First-principles data

Zr2GeN [P63/mmc] / HSE06 / min. optical phonon freq. at Γ (imag. as negative): 86.17 cm-1
LuCuSi [P63mc] / HSE06 / min. optical phonon freq. at Γ (imag. as negative): 101.8 cm-1
Ta2ZrSi6 [C222] / PBEsol / min. optical phonon freq. at Γ (imag. as negative): 97.85 cm-1 / electron-phonon coupling strength λ: 0.246 / electron mean free path (EMFP) at 300 K: 17.33 nm
Fe2CoNiPd4P4 [I-42m] / r2SCAN / min. optical phonon freq. at Γ (imag. as negative): 59.31 cm-1
CdSiBr6 [R-3] / PET-MAD-S 1.6+D3(BJ) (machine-learned potential) / min. optical phonon freq. at Γ (imag. as negative): 52.15 cm-1
Ba2Cd2Au4ZnAg [C222] / PET-MAD-S 1.6 (machine-learned potential) / min. optical phonon freq. at Γ (imag. as negative): 37.21 cm-1
SrOCl [C2/m], with the lattice vectors of CaOCl / HSE06+D3 / min. optical phonon freq. at Γ (imag. as negative): 84.18 cm-1
Mg2Sc2Ni [I4/mmm], -2% biaxial strain in the (001) plane / r2SCAN / min. optical phonon freq. at Γ (imag. as negative): 119.0 cm-1